First-principles data

Crystal; Space group; Theory; Result
Cu2ZrSe3; No. 12; r²SCAN; "electron Frohlich coupling 0.688; electron polaron binding 17 meV; electron polaron mass 0.95 m_e; hole Frohlich coupling 0.554; hole polaron binding 13 meV; hole polaron mass 0.60 m_e"
BaCa2Y6O12; No. 174; r²SCAN; "electron Frohlich coupling 3.22; electron polaron binding 208 meV; electron polaron mass 2.1 m_e; mean longitudinal polar phonon 62 meV"
weberite-type Y3TaO7; No. 20; r²SCAN; "electron Frohlich coupling 3.32; electron polaron binding 253 meV; hole Frohlich coupling 3.86; hole polaron binding 297 meV; hole polaron mass 5.2 m_e; mean longitudinal polar phonon 73 meV"
BaAlSiH; No. 156; r²SCAN; "electron Frohlich coupling 0.416; electron polaron binding 18 meV; hole Frohlich coupling 0.503; hole polaron binding 23 meV; mean longitudinal polar phonon 46 meV"
Y2(CN2)3; No. 167; r²SCAN; "electron Frohlich coupling 3.16; electron polaron binding 207 meV; mean longitudinal polar phonon 64 meV"
AlAsO4; I-4; r²SCAN; "electron Frohlich coupling 1.92; electron polaron binding 155 meV; electron polaron mass 0.81 m_e; mean longitudinal polar phonon 79 meV"
PbFCl-type HoSF; -; r²SCAN; "electron Frohlich coupling 1.41; electron polaron binding 62 meV; electron polaron mass 0.50 m_e; hole Frohlich coupling 1.95; hole polaron binding 87 meV; hole polaron mass 1.1 m_e"
orthorhombic LaGaO3; Pnma; r²SCAN; "electron Frohlich coupling 1.77; electron polaron binding 122 meV; electron polaron mass 0.66 m_e; mean longitudinal polar phonon 67 meV"
orthorhombic BaH2; -; r²SCAN; "electron Frohlich coupling 1.54; electron polaron binding 174 meV; mean longitudinal polar phonon 110 meV"
monoclinic CsHSO4; -; r²SCAN; "electron Frohlich coupling 4.33; electron polaron binding 145 meV; electron polaron mass 1.4 m_e; hole Frohlich coupling 27.9; mean longitudinal polar phonon 31 meV"
TiAs2O7; C2/c; r²SCAN; "electron Frohlich coupling 3.21; electron polaron binding 262 meV; electron polaron mass 3.0 m_e; hole Frohlich coupling 5.84; mean longitudinal polar phonon 78 meV"
GaVO4; No. 82; r²SCAN; "electron Frohlich coupling 3.86; electron polaron binding 283 meV; electron polaron mass 5.2 m_e; hole Frohlich coupling 7.60; mean longitudinal polar phonon 69 meV"
Ba5P2O2; Ima2; r²SCAN+rVV10 and r²SCAN; "electron Frohlich coupling 1.46; electron polaron binding 46 meV; electron polaron mass 0.49 m_e; mean longitudinal polar phonon 31 meV"
KSmHP3O10; No. 2; r²SCAN; "electron Frohlich coupling 3.21; electron polaron binding 179 meV; electron polaron mass 1.1 m_e; hole Frohlich coupling 10.6; mean longitudinal polar phonon 53 meV"
SrZrGeO5; No. 15; r²SCAN; "electron Frohlich coupling 2.62; electron polaron binding 164 meV; electron polaron mass 0.93 m_e; hole Frohlich coupling 5.02; hole polaron binding 332 meV; mean longitudinal polar phonon 60 meV"
Ag2SiTe3; No. 36; r²SCAN+rVV10 and r²SCAN; "electron Frohlich coupling 0.145; electron polaron binding 3.2 meV; electron polaron mass 0.13 m_e; hole Frohlich coupling 0.278; hole polaron binding 6.2 meV; hole polaron mass 0.53 m_e"